## B1 strontium monosulfide(110) surface, top layer a half layer of SrS, then SrS
r2SCAN+rVV10 results
outward displacement of the outermost Sr atoms relative to the slab centre: -0.19 angstrom
outward displacement of the outermost S atoms relative to the slab centre: -0.08 angstrom

## SrCaPt(101) surface [No. 62], top layer SrPt, then Sr
r²SCAN results
outward displacement of the outermost Pt atoms relative to the slab centre: -0.46 angstrom
outward displacement of the outermost Sr atoms relative to the slab centre: 0.12 angstrom

## Ba2MnO3(10-1) surface [No. 15], top layer BaMn, then BaO2
r2SCAN+U results
outward displacement of the outermost Ba atoms relative to the slab centre: -0.29 angstrom
outward displacement of the outermost Mn atoms relative to the slab centre: -0.23 angstrom

## Sc2NiSi2(20-1) surface [No. 12], top layer Sc, then ScSi
r²SCAN results
outward displacement of the outermost Sc atoms relative to the slab centre: -0.16 angstrom